Calculated properties

beta-TeI (space group C2/m, monoclinic) by an independent-particle absorption spectrum (r2SCAN+rVV10, shifted to G0W0's gap) -> absorption coefficient at 1064 nm 0.00 per μm, birefringence at 1064 nm 0.595, refractive index at 1064 nm 3.61, computed height of the onset of absorption above the band gap 0.40 eV